K2U3Te4O18 in P-1 by r²SCAN -> shear modulus 29.4 GPa, Young's modulus 71.7 GPa, Poisson ratio 0.22, density 6.10 g/cm³, hydrostatic bulk modulus 39.8 GPa, universal anisotropy index 1.4
Ge15SbTa48 in P1, no. 1 by GGA-PBEsol -> shear modulus 80 GPa, Young's modulus 213 GPa
monoclinic Cr3Se4 by r²SCAN -> shear modulus 36.3 GPa, Young's modulus 92.8 GPa, Poisson ratio 0.28, density 5.59 g/cm³, hydrostatic bulk modulus 69.6 GPa, universal anisotropy index 0.22 [expt.: density 5.818 g/cm³ (monoclinic, NiAs-related, X-ray density, X-ray diffraction)]
H7LaMg2 in P41212, no. 92 by r²SCAN -> shear modulus 47.9 GPa, Young's modulus 116 GPa, Poisson ratio 0.21, density 3.38 g/cm³, hydrostatic bulk modulus 67.3 GPa, universal anisotropy index 0.14 [expt.: density 3.349 g/cm³]
Zr10CrSb4As in I422 by r²SCAN -> shear modulus 60.0 GPa, Young's modulus 154 GPa, Poisson ratio 0.28, density 7.43 g/cm³, hydrostatic bulk modulus 116 GPa, universal anisotropy index 0.36
CsGeKS3 in C2/m, no. 12 by r²SCAN+rVV10 -> shear modulus 9 GPa, Young's modulus 23 GPa
XeF4 (xenon tetrafluoride) in P21/c, no. 14 by r²SCAN+rVV10 -> shear modulus 8.5 GPa, Young's modulus 22.0 GPa, Poisson ratio 0.30, density 4.40 g/cm³, hydrostatic bulk modulus 17.8 GPa, universal anisotropy index 3.2 [expt.: density 4070 kg/m³, or 4.07 g/cm³ (solid)]
PtSi2Zr2 in C2/m, no. 12 by r²SCAN -> shear modulus 77 GPa, Young's modulus 201 GPa
Ca2GaIr2Sn3 in Cm, no. 8 by r²SCAN -> shear modulus 41.4 GPa, Young's modulus 106 GPa, Poisson ratio 0.28, density 8.60 g/cm³, hydrostatic bulk modulus 78.2 GPa, universal anisotropy index 0.89
B19 Mg0.5Cd0.5 by r²SCAN -> shear modulus 27.5 GPa, Young's modulus 70.0 GPa, Poisson ratio 0.27, density 5.44 g/cm³, hydrostatic bulk modulus 51.0 GPa, universal anisotropy index 0.04
Cs2NaAuF6 in I4/mmm by r²SCAN -> shear modulus 17.0 GPa, Young's modulus 43.1 GPa, Poisson ratio 0.27, density 5.45 g/cm³, hydrostatic bulk modulus 30.8 GPa, universal anisotropy index 0.19
ordered Mg0.5Zn2.5Ga4 in I-4, no. 82 by r²SCAN -> shear modulus 27.7 GPa, Young's modulus 72.1 GPa, Poisson ratio 0.30, density 6.16 g/cm³, hydrostatic bulk modulus 61.4 GPa
Au6Pd3Ti2 in C2/m, no. 12 by r²SCAN -> shear modulus 53.2 GPa, Young's modulus 145 GPa, Poisson ratio 0.36, density 14.9 g/cm³, hydrostatic bulk modulus 172 GPa, universal anisotropy index 1.1
ScZr2 in Cmcm, no. 63 by r²SCAN -> shear modulus 45.9 GPa, Young's modulus 116 GPa, Poisson ratio 0.26, density 5.31 g/cm³, hydrostatic bulk modulus 81.9 GPa, universal anisotropy index 0.03
AsCa4NSe in I4mm, no. 107 by r²SCAN -> shear modulus 40.3 GPa, Young's modulus 98.1 GPa, Poisson ratio 0.22, density 3.35 g/cm³, hydrostatic bulk modulus 58.1 GPa, universal anisotropy index 0.12
CuCr2Te4 in Fd-3m by r²SCAN+rVV10 -> shear modulus 22.7 GPa, Young's modulus 61.0 GPa, Poisson ratio 0.34, density 6.51 g/cm³, hydrostatic bulk modulus 65.1 GPa, universal anisotropy index 0.05 [expt.: density 6.67 g/cm³ (spinel)]
CaSrZn3 in Cmcm, no. 63 by r²SCAN -> shear modulus 15.2 GPa, Young's modulus 40.2 GPa, Poisson ratio 0.32, density 4.22 g/cm³, hydrostatic bulk modulus 35.8 GPa, universal anisotropy index 0.53
Ba2Cu6GaPt in R-3m, no. 166 by r²SCAN -> shear modulus 20.7 GPa, Young's modulus 56.9 GPa, Poisson ratio 0.37, density 7.72 g/cm³, hydrostatic bulk modulus 74.2 GPa, universal anisotropy index 4.2
Co5Ir in C2/m by r²SCAN -> shear modulus 92.5 GPa, Young's modulus 243 GPa, Poisson ratio 0.31, density 11.5 g/cm³, hydrostatic bulk modulus 218 GPa, universal anisotropy index 3.0
As7Ho2Ni12 in P-6, no. 174 by r²SCAN -> shear modulus 53 GPa, Young's modulus 144 GPa
Al16Ir7Zr6 in Fm-3m, no. 225 by r²SCAN -> shear modulus 96.4 GPa, Young's modulus 243 GPa, Poisson ratio 0.26, density 8.32 g/cm³, hydrostatic bulk modulus 170 GPa, universal anisotropy index 0.20
MoPd4Pt5 in P4/mmm, no. 123 by r²SCAN -> shear modulus 74.7 GPa, Young's modulus 203 GPa, Poisson ratio 0.36, density 16.5 g/cm³, hydrostatic bulk modulus 236 GPa, universal anisotropy index 0.48
BiScSe in P4/nmm, no. 129 by r²SCAN+rVV10 -> shear modulus 35 GPa, Young's modulus 86 GPa
Hf3ZrO in C2/m by r²SCAN -> shear modulus 77 GPa, Young's modulus 196 GPa